First-principles data

- tetragonal ThCu2Sn2 (P4/nmm): DFT-r2SCAN interband ε2 (3 eV) 16, interband ε2 (5 eV) 11
- rhombohedral RbNdS2 (10-14) on tetragonal SnO2 (101): r2SCAN+rVV10 work of separation 0.933 J/m², shortest distance across 2.42 Å, interface dipole -1.64 eV
- trigonal TaWS2Se2 (P3m1), neutral V_{Ta} defect, 24 atoms per supercell, pure elements as reference: rev-vdW-DF2 defect formation energy 4.1 eV
- tetragonal Mg30CrTiO32 (P4/mmm): r2SCAN+U energy above hull 44 meV/atom, density 3.70 g/cm³
- trigonal ordered Cd0.25Zn0.75S0.75Se0.25 (P3m1): GLLB-SC computed smallest direct gap 2.512 eV
- tetragonal Mg3Pd4Si (I4/mmm): DFT-r2SCAN unscreened plasma energy of free electrons 6.61 eV, least unscreened plasma energy over polarisations 6.51 eV, lowest plasmon 15.75 eV, plasmonic quality −ε1/ε2 at 633 nm 1.4, sunlight absorbed by an opaque piece 29 %, daylight through a 10 nm film 54 %
- K on GaP(110): r2SCAN with HSE06 band edges (remark: this method failed a lab check: a barrier's change between two contacts on one III–V crystal; this method failed a lab check: a barrier's change between two nitrides or other such compounds on Si or Ge) electron barrier 1.26 eV, hole barrier 0.975 eV
- ZrTaSn (P4/nmm): DFT-r2SCAN energy of formation -0.4 eV per atom